Calculated properties

At the DFT (PBEsol) level, AgBiI6K2 (Fm-3m, #225) shows a volume of the unit cell (40 atoms) of 1677 Å³.
At the HSE06 hybrid DFT level, Al5RuTaTi (P4/mmm, #123) shows a volume of the unit cell of 122.0 Å³ and a number of formula units Z of 1.
According to PET-OMat-S+D3(BJ) (machine-learned potential), B2Al3AsSb4 (Cm) has a volume of the unit cell (20 atoms) of 464.3 Å³.
According to r2SCAN meta-GGA, Cr3PtN (Pm-3m) (remark: not the ground state; doubtful) has a volume of the unit cell of 55.20 Å³ and a number of formula units Z of 1.
At the PET-OMat-S (machine-learned potential) level, Ca6HfO8 (Fm-3m, #225) shows a volume of the unit cell of 887.2 Å³ and a number of formula units Z of 4.
At the DFT (PBEsol) level, Ga2AlAsTe3 (Cm) shows a volume of the unit cell of 393.4 Å³ and a number of formula units Z of 2.
According to DFT (PBE), Bi2Te3 (C2/m, #12) has a volume of the unit cell (20 atoms) of 727.8 Å³ and a volume per atom of 36.39 Å³.
According to HSE06 hybrid DFT, CuNi2O4 (C2/c, #15) has a volume of the unit cell (Z = 4) of 282.2 Å³.